DFT results

crystal  space group  theory  result
SrHgOSe  R3m  LDA  unit cell volume (hexagonal axes) 305.5 Å³; number of formula units Z 3; volume per atom 25.46 Å³
double perovskite LiSr2ReO6  I4/m  HSE06  unit cell volume (20 atoms) 244.0 Å³
SnHg3S4  I-42m  PET-OMat-S (machine-learned potential)  unit cell volume (Z = 2) 460.0 Å³
Hf5TaVC3  P3m1  PET-OMat-S (machine-learned potential)  unit cell volume 161.7 Å³; number of atoms in the cell 10; volume per atom 16.17 Å³
BeZnS2  Pmn2_1  PBEsol  unit cell volume (Z = 2) 132.7 Å³; volume per atom 16.59 Å³
HfV2B6  P6/mmm  SevenNet-l3i5 (machine-learned potential)  unit cell volume (Z = 1) 77.51 Å³; volume per atom 8.612 Å³
CaCu2Pt3  Cmmm  PET-OMAD-S (machine-learned potential)  unit cell volume 196.2 Å³; number of atoms in the cell 12; volume per atom 16.35 Å³
Mg3GeSe4  I-42m  TM  unit cell volume (16 atoms) 434.6 Å³